ZrV4IrGa2 (space group I4/mmm) | DFT (PBEsol) | formation energy from the elements: -0.18 eV/atom